Calculated properties

Formula	Symmetry	Functional	Unit-cell volume [Å³]	Number of formula units Z
monoclinic Mg4SSeTe2	Cm	PBEsol	456.7	2